Calculated properties

At the r²SCAN level, LaCoPO (P4/nmm) shows a mean interband ε2 from 800 to 2500 nm of 4.3.
At the r²SCAN level, Sr2Au7Ga (P-4m2) shows a mean interband ε2 from 800 to 2500 nm of 41.
At the r²SCAN level, SrCaLa2Ir (P4/mmm) shows a mean interband ε2 from 800 to 2500 nm of 27.
At the r²SCAN level, Fr2NaCdF6 (Fm-3m) shows a mean interband ε2 from 800 to 2500 nm of 1.0.
According to r²SCAN, Ti4Al2CN (P-3m1) has a mean interband ε2 from 800 to 2500 nm of 27.
At the r²SCAN level, Mg2Pd3Cu2 (C2/m) shows a mean interband ε2 from 800 to 2500 nm of 20.
At the r²SCAN level, CuAu6Zn8 (R-3) shows a mean interband ε2 from 800 to 2500 nm of 26.
According to r²SCAN, Mg2Cu3P (P63/mmc) has a mean interband ε2 from 800 to 2500 nm of 37.